First-principles data

At the r2SCAN level, Pd8Pt2Bi (space group C2/m) shows an elastic constant (C11) of 252 GPa, an elastic constant (C12) of 163 GPa, an elastic constant (C13) of 127 GPa, an elastic constant (C22) of 214 GPa, an elastic constant (C23) of 173 GPa and an elastic constant (C33) of 251 GPa. According to r2SCAN+rVV10, Ca2SrP2 (space group No. 164) has an elastic constant (C11) of 83.1 GPa, an elastic constant (C12) of 36.5 GPa, an elastic constant (C13) of 31.2 GPa, an elastic constant (C33) of 53.2 GPa, an elastic constant (C44) of 37.0 GPa and an elastic constant (C14) of -6.7 GPa. According to r2SCAN+rVV10, Ta6Ba11S26 (space group No. 1) has an elastic constant (C24) of -2.2 GPa, an elastic constant (C25) of -0.5 GPa, an elastic constant (C26) of -2.0 GPa, an elastic constant (C34) of -2.4 GPa, an elastic constant (C35) of -3.2 GPa and an elastic constant (C36) of -1.1 GPa. At the r2SCAN level, Np2Rh2In (space group P4/mbm) shows an elastic constant (C11) of 143 GPa, an elastic constant (C12) of 90.6 GPa, an elastic constant (C13) of 84.3 GPa, an elastic constant (C33) of 138 GPa, an elastic constant (C44) of 38.3 GPa and an elastic constant (C66) of 39.4 GPa. At the r2SCAN level, Co2ScSiC (space group No. 63) shows an elastic constant (C44) of 63.7 GPa, an elastic constant (C55) of 125 GPa and an elastic constant (C66) of 82.4 GPa. According to r2SCAN+U, MnLaBaO4 (space group No. 62) has an elastic constant (C11) of 198 GPa, an elastic constant (C12) of 79.6 GPa, an elastic constant (C13) of 79.8 GPa, an elastic constant (C22) of 250 GPa, an elastic constant (C23) of 79.8 GPa and an elastic constant (C33) of 213 GPa. At the r2SCAN level, AuFe2Sc8 (space group No. 12) (remark: elastically unstable) shows an elastic constant (C44) of 19.5 GPa, an elastic constant (C55) of 32.8 GPa, an elastic constant (C66) of -33.0 GPa, an elastic constant (C15) of -7.0 GPa, an elastic constant (C25) of 13.0 GPa and an elastic constant (C35) of 3.7 GPa. At the r2SCAN+rVV10 level, C15H14N2O (space group P-1) shows an elastic constant (C11) of 18.7 GPa, an elastic constant (C12) of 9.9 GPa, an elastic constant (C13) of 9.3 GPa, an elastic constant (C22) of 30.2 GPa, an elastic constant (C23) of 6.8 GPa and an elastic constant (C33) of 22.7 GPa. According to r2SCAN+rVV10, MgSb2Te4 (space group No. 12) has an elastic constant (C46) of 5.3 GPa. According to r2SCAN, CsMgCl3·6H2O (space group C2/c) has an elastic constant (C44) of 8.2 GPa, an elastic constant (C55) of 6.8 GPa, an elastic constant (C66) of 10.3 GPa, an elastic constant (C15) of 0.4 GPa, an elastic constant (C25) of -0.1 GPa and an elastic constant (C35) of -1.0 GPa. At the r2SCAN level, GeO2 (space group I-42d) shows an elastic constant (C11) of 63.1 GPa, an elastic constant (C12) of -7.1 GPa, an elastic constant (C13) of 24.1 GPa, an elastic constant (C33) of 53.1 GPa, an elastic constant (C44) of 19.5 GPa and an elastic constant (C66) of 17.9 GPa. According to r2SCAN, GaCoV2 (space group No. 71) has an elastic constant (C11) of 195 GPa, an elastic constant (C12) of 131 GPa, an elastic constant (C13) of 182 GPa, an elastic constant (C22) of 257 GPa, an elastic constant (C23) of 118 GPa and an elastic constant (C33) of 270 GPa.